Computed values

Crystal  Symmetry  Case  Theory  Remark  Result
HZO (HfZrO4)  Pc  Al–Ta complex (Al_Zr–Ta_Hf), alloy in an ordered configuration  HSE06  some electrons of Al_Zr–Ta_Hf(-4) may be the host's own; some electrons of Al_Zr–Ta_Hf(-5) may be the host's own; Al_Zr–Ta_Hf(-5) may not be converged  (4−/5−) charge transition level above the VBM 5.47 eV; (4−/5−) charge transition level below the CBM 0.11 eV
Al2Mo3O12  Pbcn  N on O's site, site 8d at 0.02 0.18 0.42  r²SCAN with HSE06 band edges  -  (3+/2+) charge transition level above the VBM 0.24 eV; (3+/2+) charge transition level below the CBM 5.05 eV; (0/−) charge transition level above the VBM 2.46 eV; (0/−) charge transition level below the CBM 2.82 eV
amorphous Al2MgO4  -  C in an interstitial position, mean of the individual site values  HSE06  this method failed its lab check; a learned potential made the glass  (2+/0) charge transition level above the VBM 3.30 eV; (2+/0) charge transition level below the CBM 1.87 eV; (+/−) charge transition level above the VBM 3.29 eV; (+/−) charge transition level below the CBM 1.88 eV; (−/3−) charge transition level above the VBM 4.29 eV; (−/3−) charge transition level below the CBM 0.88 eV
α-quartz SiO2  P3221  C on Si's site next to a vacancy of O  PBE0  C_Si–v_O(+2) may not be converged; C_Si–v_O(0) may not be converged; C_Si–v_O(0) has rearranged away from the named sites  (2+/0) charge transition level above the VBM 4.17 eV
CuHfInS4  Imma  vacancy on the Cu sublattice  DD-RSH-CAM  -  (+/0) charge transition level above the VBM 0.00 eV; (+/0) charge transition level below the CBM 1.65 eV; (0/−) charge transition level above the VBM 0.02 eV; (0/−) charge transition level below the CBM 1.63 eV
corundum-type Mg4O9Ta2  P-3c1  H in an interstitial position  r²SCAN with HSE06 band edges  -  (+/−) charge transition level above the VBM 3.99 eV; (+/−) charge transition level below the CBM 1.96 eV
tetragonal SrTiO3  I4/mcm  Al on Ti's site next to interstitial H  HSE06  sensitive to the host's soft mode; the perfect host can distort, which the reference lacks  (+/0) charge transition level above the VBM 0.39 eV
B4CaS7  Pmn21  substitutional La on the Ca site  HSE06  -  (+/−) charge transition level above the VBM 2.77 eV; (+/−) charge transition level below the CBM 1.00 eV
Hg2MgSe3  Imm2  substitutional Al on the Mg site  r²SCAN+rVV10 with HSE06 band edges  -  (+/0) charge transition level above the VBM 0.96 eV; (+/0) charge transition level below the CBM 0.01 eV
AlO6Y3  Cmc21  Y self-interstitial  DD-RSH-CAM  -  (0/−) charge transition level above the VBM 7.06 eV
CuZn2AlS4  I-42m  Zn on Al's site  r²SCAN with HSE06 band edges  further charges may be stable  (0/−) charge transition level above the VBM 0.55 eV; (0/−) charge transition level below the CBM 2.54 eV
SrAl2S4  Fddd  Eu on Sr's site, site 8a at 0.12 0.12 0.12  HSE06  -  (+/0) charge transition level above the VBM 0.77 eV; (+/0) charge transition level below the CBM 4.04 eV
brannerite-type zinc metavanadate  C2/m  substitutional F on the O site, 4i Wyckoff site with reduced coordinates (0.35, 0, 0.89)  HSE06  -  (+/0) charge transition level above the VBM 2.02 eV; (+/0) charge transition level below the CBM 1.96 eV
pyrope (Al2Mg3O12Si3)  -  substitutional Mn on the Mg site  r²SCAN with HSE06 band edges  Its formation energy is below zero at every Fermi level, so either the crystal takes up this defect in bulk, or a competing phase that would limit it isn't listed  (2+/+) charge transition level above the VBM 0.81 eV; (2+/+) charge transition level below the CBM 6.25 eV; (+/0) charge transition level above the VBM 2.13 eV; (+/0) charge transition level below the CBM 4.92 eV
SrGa2O4  P21/c  Li on Sr's site, site 4e at 0.46 0.74 0.15  DD-RSH-CAM  -  (0/−) charge transition level above the VBM 2.59 eV; (0/−) charge transition level below the CBM 4.35 eV
HgIn4P4S  R3m  S on P's site, site 3a at 0 0 0.05  r²SCAN+rVV10 with HSE06 band edges  -  (+/0) charge transition level above the VBM 1.16 eV; (+/0) charge transition level below the CBM 0.01 eV
ZrSi2O6  C2/c  interstitial Si  r²SCAN with HSE06 band edges  -  (0/−) charge transition level above the VBM 5.41 eV; (0/−) charge transition level below the CBM 1.38 eV; (−/2−) charge transition level above the VBM 5.73 eV; (−/2−) charge transition level below the CBM 1.05 eV
chalcopyrite copper aluminum diselenide  -  Se-on-Al antisite  r²SCAN with HSE06 band edges  -  (+/0) charge transition level above the VBM 0.56 eV; (+/0) charge transition level below the CBM 1.72 eV; (−/2−) charge transition level above the VBM 1.65 eV; (−/2−) charge transition level below the CBM 0.63 eV; (2−/3−) charge transition level above the VBM 2.22 eV; (2−/3−) charge transition level below the CBM 0.06 eV
AgO5PSn  C2/c  Ag-on-Sn antisite  DD-RSH-CAM  -  (+/0) charge transition level above the VBM 0.20 eV; (+/0) charge transition level below the CBM 4.90 eV; (0/−) charge transition level above the VBM 1.05 eV; (0/−) charge transition level below the CBM 4.04 eV; (−/2−) charge transition level above the VBM 2.22 eV; (−/2−) charge transition level below the CBM 2.88 eV
monoclinic gallium oxide  -  In–S complex (In_Ga–S_O)  r2SCAN  -  (2+/0) charge transition level above the VBM 0.68 eV
Mg2O8Ti3  P63mc  substitutional Cl on the O site, on the 6c site with fractional coordinates (0.16, 0.84, 0.27)  r²SCAN with HSE06 band edges  further charges may be stable  (+/0) charge transition level above the VBM 3.59 eV; (+/0) charge transition level below the CBM 0.80 eV
cadmium selenide (CdSe)  P63mc  Cd-on-Se antisite, 2b site (1/3, 2/3, 0.44)  r²SCAN+rVV10 with HSE06 band edges  further charges may be stable  (2+/0) charge transition level above the VBM 1.26 eV; (2+/0) charge transition level below the CBM 0.29 eV
Cu2Al2Te3Se  C2  F on Te's site, site 2a at 0 0.74 0  r²SCAN+rVV10 with HSE06 band edges  -  (+/−) charge transition level above the VBM 1.16 eV; (+/−) charge transition level below the CBM 0.89 eV
amorphous SnO2  -  substitutional N on the O site, mean of the individual site values  HSE06  this method failed its lab check; a learned potential made the glass  (+/0) charge transition level above the VBM 2.12 eV; (+/0) charge transition level below the CBM 0.19 eV; (0/−) charge transition level above the VBM 1.88 eV; (0/−) charge transition level below the CBM 0.42 eV; (+/−) charge transition level above the VBM 2.00 eV; (+/−) charge transition level below the CBM 0.31 eV